Computed values

[DFT (r2SCAN)] In3O [No. 164]: volume of the unit cell (8 atoms) = 169.8 Å³
[DFT (r2SCAN)] RbAu3Se2 [No. 164]: volume of the unit cell (6 atoms) = 178.1 Å³